First-principles data

FeGa3 [P42/mnm] by r²SCAN -> vib. entropy (50 K) 10.8 J/(mol K), vib. entropy (100 K) 39.2 J/(mol K), vib. entropy (200 K) 89.6 J/(mol K), vib. entropy (298 K) 125.2 J/(mol K), vib. entropy (600 K) 192.0 J/(mol K), vib. entropy (1000 K) 242.4 J/(mol K)
Au6InSb [P4/mmm] by r²SCAN -> energy above the convex hull 86 meV per atom, cohesion energy 3.18 eV per atom, total DOS at the Fermi energy 0.33 per eV per atom, unrenormalised electronic heat capacity coefficient 6.32 mJ/(mol K²), density ρ 15.51 g/cm³, energy of formation including the spin-orbit interaction 0.013 eV per atom
tetragonal KNaO [P4/nmm, no. 129] by r²SCAN -> vib. entropy (50 K) 8.4 J/(mol K), vib. entropy (100 K) 27.6 J/(mol K), vib. entropy (200 K) 63.3 J/(mol K), vib. entropy (298 K) 89.4 J/(mol K), vib. entropy (600 K) 138.9 J/(mol K), vib. entropy (1000 K) 176.7 J/(mol K)
tetragonal Ti4Al [I4/m, no. 87] by PBEsol+DMFT -> Sommerfeld coefficient γ 23.075 mJ/(mol K²)
MnFeGe [P-62m] by r²SCAN -> energy above the convex hull 31 meV per atom, cohesion energy 4.05 eV per atom, total DOS at the Fermi energy 0.61 per eV per atom, unrenormalised electronic heat capacity coefficient 4.29 mJ/(mol K²), density ρ 7.74 g/cm³
orthorhombic MoP2 [Cmc2_1, no. 36], at 12 GPa by PBEsol+DMFT -> Sommerfeld coefficient γ 1.341 mJ/(mol K²)
orthorhombic PdAu2In6 [Immm, no. 71] by r²SCAN -> energy above the convex hull 0.0 meV per atom, cohesion energy 3.19 eV per atom, total DOS at the Fermi energy 0.31 per eV per atom, unrenormalised electronic heat capacity coefficient 6.48 mJ/(mol K²), density ρ 9.57 g/cm³, energy of formation including the spin-orbit interaction -0.389 eV per atom
hexagonal La3NiIn5 [P-62m, no. 189] by r²SCAN -> energy above the convex hull 9 meV per atom, cohesion energy 3.78 eV per atom, total DOS at the Fermi energy 0.44 per eV per atom, unrenormalised electronic heat capacity coefficient 9.36 mJ/(mol K²), density ρ 7.30 g/cm³
a-Zr0.63N0.37 by r²SCAN (remark: a learned potential made the glass; some cells are partly ordered) -> D(EF) 0.50 per eV per atom, band-structure Sommerfeld coefficient γ_band 1.4 ×10⁻⁴ k_B/K per atom
cubic Bi4Ti3O12 [I-43d, no. 220] by r²SCAN+U, harmonic -> high-to-low edge ratio of the lowest vibrational band gap in r2SCAN with a Hubbard U correction (1 if no gap exists) 1.39, zero-point energy (r2SCAN+U) 60.7 meV per atom, vibrational contribution to the entropy at T = 298 K from r2SCAN with a Hubbard U correction 471 J/(mol K)
tetragonal Nb4O5 [P4_2/nmc, no. 137], biaxially strained by -2.4% in the (110) plane, cell otherwise fixed by PBEsol+DMFT -> Sommerfeld coefficient γ 4.626 mJ/(mol K²)
cubic Zr4Pd2N [Fd-3m, no. 227] by r²SCAN -> isochoric molar heat capacity at 50 K 49.0 J/(mol K), isochoric molar heat capacity at 100 K 105.7 J/(mol K), isochoric molar heat capacity at 200 K 147.0 J/(mol K), isochoric molar heat capacity at 298 K 160.3 J/(mol K), isochoric molar heat capacity at 600 K 170.8 J/(mol K), isochoric molar heat capacity at 1000 K 172.9 J/(mol K)